PBEsol gives InGa2ScN4 (P3m1) a unit cell volume of 104.7 Å³, a number of formula units Z of 1 and a volume per atom of 13.09 Å³. r²SCAN+rVV10 predicts that Gd2Fe2Br (P6_3/mmc) has a unit cell volume (Z = 2) of 218.5 Å³ and a volume per atom of 21.85 Å³. MACE-MPA-0 (machine-learned potential) predicts that Sr2ZnGa2 (C2/m) has a unit cell volume (20 atoms) of 539.0 Å³. PBEsol predicts that HgZnTe2 (P3m1) has a unit cell volume of 124.8 Å³, a number of formula units Z of 1 and a volume per atom of 31.19 Å³. HSE06 gives Sr3Al2Sn4 (C2/m) a unit cell volume (Z = 2) of 534.0 Å³ and a volume per atom of 29.67 Å³. r2SCAN gives TaPd (P4/nmm) a unit cell volume (4 atoms) of 65.56 Å³. r²SCAN+rVV10 predicts that C11H7Co2N3O7 (P-1) has a unit cell volume (Z = 2) of 591.0 Å³ and a volume per atom of 9.850 Å³. LDA gives Ca5As4P4 (C2/m) a unit cell volume (26 atoms) of 587.1 Å³. r²SCAN+rVV10 predicts that PdSe (palladium(II) selenide) (P6_3mc) has a unit cell volume of 85.86 Å³ and a number of atoms in the cell of 4. PBE gives MgZn3O4 (Cm) a unit cell volume of 199.1 Å³ and a number of atoms in the cell of 16. r²SCAN+rVV10 predicts that Rh2BiSb (Amm2) has a unit cell volume (Z = 2) of 151.6 Å³ and a volume per atom of 18.95 Å³. PBE gives OsSb2 (osmium diantimonide) (Pnnm) a unit cell volume (6 atoms) of 132.2 Å³. PBEsol predicts that bcc indium has a unit cell volume of 52.27 Å³ and a number of atoms in the cell of 2. rigid-ion Morse (force field) predicts that GeTi2O6 (C2) (remark: doubtful) has a unit cell volume (Z = 2) of 332.5 Å³. PBE gives TiSiO4 (titanium orthosilicate) (C2) a unit cell volume of 501.2 Å³ and a number of atoms in the cell of 24. PBEsol gives Sc4TaNb3O16 (C2) a unit cell volume of 555.4 Å³ and a number of formula units Z of 2. SevenNet-0 (machine-learned potential) gives Mg2ZnCu3 (R-3m) a unit cell volume (hexagonal axes, Z = 3) of 266.0 Å³ and a volume per atom of 14.78 Å³. r²SCAN+rVV10 predicts that YAlI6 (P-1) has a unit cell volume of 662.2 Å³, a number of atoms in the cell of 16 and a volume per atom of 41.39 Å³. HSE06 gives Gd3CuAg2O6 (C2/m) a unit cell volume (24 atoms) of 406.5 Å³. MACE-MPA-0 (machine-learned potential) predicts that Cr4N (Cmmm) has a unit cell volume (Z = 2) of 104.2 Å³ and a volume per atom of 10.42 Å³. HSE06+D3 gives PdIBr (Pmn21) a unit cell volume of 177.5 Å³, a number of formula units Z of 2 and a volume per atom of 29.59 Å³. r2SCAN gives LaRhGe3 (I4mm) a unit cell volume of 198.6 Å³ and a number of atoms in the cell of 10. r2SCAN predicts that CaPt2AlSi (P4/nmm) has a unit cell volume (10 atoms) of 179.2 Å³. r2SCAN gives ordered Rb0.75Na0.25Pb (Cmcm) a unit cell volume of 1340 Å³ and a number of atoms in the cell of 32. GAM predicts that Ag4Pd4Ge (I4/mmm) has a unit cell volume (Z = 2) of 308.3 Å³. r²SCAN+D3(BJ) gives AlGa3AsP3 (R3m) a unit cell volume (hexagonal axes) of 500.5 Å³, a number of formula units Z of 3 and a volume per atom of 20.85 Å³. optB88-vdW predicts that ordered In0.25Al0.75P (P-43m) has a unit cell volume (8 atoms) of 179.8 Å³ and a volume per atom of 22.47 Å³. HSEsol predicts that L12 CrPd3 (Pm-3m) (remark: not the ground state) has a unit cell volume of 57.90 Å³, a number of formula units Z of 1 and a volume per atom of 14.47 Å³. r2SCAN predicts that Fe2CoPtN (P4/mmm) has a unit cell volume of 56.35 Å³ and a number of formula units Z of 1. r2SCAN predicts that ordered Ba0.5Ca0.5Au5 (Pmmm) has a unit cell volume of 257.2 Å³, a number of atoms in the cell of 12 and a volume per atom of 21.43 Å³. PBE+D3(BJ) gives W2Mo2S3Se5 (P3m1) a unit cell volume of 226.1 Å³ and a number of formula units Z of 1. r2SCAN gives Pb3ZrTi2O9 (Pmm2) a unit cell volume of 204.1 Å³ and a number of atoms in the cell of 15.